Computed values

r²SCAN+rVV10 run on Ti₂ErNaO₆ (Pmn2₁) finished: conventional cell volume (20 atoms) = 215.0 Å³, volume per atom = 10.75 Å³
TM run on Ni2InSb (P-6m2) finished: conventional cell volume (4 atoms) = 66.82 Å³
r²SCAN+rVV10 run on CuBaSb₂ (Cmcm) finished: conventional cell volume = 439.2 Å³, number of formula units Z = 4
r²SCAN+rVV10 run on C₃₂H₃₀CoN₂O₁₀ (P-1) finished: conventional cell volume = 706.5 Å³, number of formula units Z = 1, volume per atom = 9.420 Å³
PET-OMat-S+D3(BJ) (machine-learned potential) run on Rb₂P₃N₃ (Fmmm) (remark: doubtful: it relaxed to a cell whose proportions differ from the given one's by over 8%) finished: conventional cell volume (Z = 4) = 763.3 Å³
PET-MAD-S 1.6 (machine-learned potential) run on Zn₂ZrCd (P4/mmm) (remark: doubtful: it relaxed to a cell whose proportions differ from the given one's by over 8%) finished: conventional cell volume = 72.04 Å³, number of formula units Z = 1
rev-vdW-DF2 run on Zr3STe5 (P3m1) finished: conventional cell volume = 257.4 Å³, number of formula units Z = 1
r2SCAN run on Tc₂LaKO₆ (R32) finished: conventional cell volume (hexagonal axes) = 369.6 Å³, number of formula units Z = 3
r2SCAN run on δ-titanium mononitride finished: conventional cell volume (8 atoms) = 76.22 Å³
r2SCAN run on NiHf₃Si₃ (C2/m) finished: conventional cell volume (Z = 4) = 444.6 Å³
MACE-MPA-0 (machine-learned potential) run on Pb₂SeTe (P4mm) finished: conventional cell volume = 133.4 Å³, number of formula units Z = 1, volume per atom = 33.35 Å³
LDA run on Al₃GaAsSb₃ (P3m1) finished: conventional cell volume = 214.6 Å³, number of formula units Z = 1, volume per atom = 26.83 Å³
SevenNet-l3i5 (machine-learned potential) run on Mn3FeCo4P4 (Pm) finished: conventional cell volume = 134.4 Å³, number of formula units Z = 1, volume per atom = 11.20 Å³
B3LYP run on rock-salt lithium iodide finished: conventional cell volume = 229.7 Å³, number of formula units Z = 4
r²SCAN+rVV10 run on YAgCsCl₅ (C2/c) finished: conventional cell volume = 995.8 Å³, number of atoms in the cell = 32
r2SCAN run on rock-salt CaSe (Fm-3m) finished: conventional cell volume = 209.0 Å³, number of atoms in the cell = 8